Calculations on AgCu2TeSe (P2_1/m) with r2SCAN yield an elastic constant C11 of 57.9 GPa, an elastic constant C12 of 33.5 GPa, an elastic constant C13 of 29.1 GPa, an elastic constant C22 of 71.8 GPa, an elastic constant C23 of 25.7 GPa and an elastic constant C33 of 74.6 GPa. Calculations on ordered SnS0.25Se0.25Te0.5 (R3m) with PET-OMat-S (machine-learned potential) yield a mean atomic volume of 29.6 Å³/atom.